DFT results

r2SCAN+U+rVV10 gives Cs3FeBr5 (I4/mcm) a m* of holes parallel to the (001) plane of 11 m0 and a hole eff. mass (c direction) of 11 m0.